With DFT (r2SCAN), we obtain for Hg3BeS4 in Amm2 a harmonic average of the effective mass of holes over crystal directions of 0.215 mₑ.

Calculations on ordered GaP$_{0.2}$As$_{0.8}$ in I$\bar{4}$m2 with MS1 yield a harmonic average of the effective mass of holes over crystal directions of 0.134 mₑ.

With DFT (PBEsol), we obtain for RbLiTiF$_{6}$ in P312 (remark: doubtful) a harmonic average of the effective mass of holes over crystal directions of 6.099 mₑ.

Calculations on SrPbH2O2ClBr in P3m1 (-0.8% uniaxial strain along [11-20]) with MS1 yield a harmonic average of the effective mass of holes over crystal directions of 1.838 mₑ, a strain energy per atom of 0.207 meV per atom and a uniaxial stress (tension positive) of -0.339 GPa.

Calculations on KBe$_{2}$BO$_{3}$H$_{2}$ in R32 with SCAN yield a harmonic average of the effective mass of holes over crystal directions of 1.980 mₑ.

Calculations on C$_{2}$H$_{6}$Hg$_{2}$O$_{6}$S$_{2}$ in C2/c (at 4.5 GPa) with HSE06+D3(BJ) (remark: doubtful) yield a harmonic average of the effective mass of holes over crystal directions of 1.340 mₑ.

With DFT (PBEsol), we obtain for double perovskite Ba$_{2}$ZnMoO$_{6}$ (remark: doubtful: two programs disagree under PBEsol) a harmonic average of the effective mass of holes over crystal directions of 0.835 mₑ.

With DFT (r2SCAN), we obtain for ordered Ga$_{0.25}$Al$_{0.75}$As$_{0.5}$Sb$_{0.5}$ in P$\bar{4}$m2 a harmonic average of the effective mass of holes over crystal directions of 0.199 mₑ.

With DFT (PBEsol), we obtain for ZnInGaSe$_{3}$Te in P1 (-1.2% uniaxial strain along [100]) a harmonic average of the effective mass of holes over crystal directions of 0.223 mₑ, a strain energy per atom of 0.403 meV per atom and a uniaxial stress (tension positive) of -0.377 GPa.

With r2SCAN+D3(BJ)-ATM, we obtain for Lu2ScAlO6 in C2/m (+3% uniaxial strain along [010]) a harmonic average of the effective mass of holes over crystal directions of 1.415 mₑ.

With rVV10, we obtain for C20H24N4O10 in P-1 (remark: doubtful: the cell isn't fully relaxed) a harmonic average of the effective mass of holes over crystal directions of 4.132 mₑ.

With MGGAC, we obtain for Ag2SnS2Te in Imm2 (remark: doubtful) a harmonic average of the effective mass of holes over crystal directions of 0.378 mₑ.

With r2SCAN+rVV10, we obtain for Au$_{2}$FeCoF$_{12}$ in P$\bar{1}$ (remark: doubtful) a harmonic average of the effective mass of holes over crystal directions of 3.559 mₑ.

Calculations on CdGaNO in Pca2$_{1}$ with DFT-LDA yield a harmonic average of the effective mass of holes over crystal directions of 0.976 mₑ.

Calculations on TiCrSi$_{3}$C$_{5}$ in P3m1 with hybrid DFT (HSE06) yield a harmonic average of the effective mass of holes over crystal directions of 0.754 mₑ, a G$_{VRH}$ of 102.1 GPa, a Hill-averaged Young's modulus of 262.7 GPa, a C$_{11}$ of 402.6 GPa, a C$_{12}$ of 120.4 GPa and a C$_{13}$ of 101.4 GPa.

Calculations on CsMg$_{3}$ZnPAs$_{2}$ in Pmm2 (-1.5% biaxial strain in the (010) plane, other dimensions held) with DFT-LDA yield a harmonic average of the effective mass of holes over crystal directions of 0.369 mₑ.